Computed values

- CuNi(CN)4 in Cmcm: r2SCAN+rVV10 magnetization M 0.00 μ_B/atom
- HfMoN2 in Pmmn: DFT-PBEsol minimum optical phonon frequency ω_min at the Γ point (imaginary modes negative) -202.2 cm⁻¹
- Rb2LiAlH6 in P-3m1: DFT-r2SCAN CBM effective mass 0.46 m_e
- Co5Ni4Rh in P1: DFT-r2SCAN magnetisation μ_0M 1.39 T, spin polarisation at the Fermi level -70 %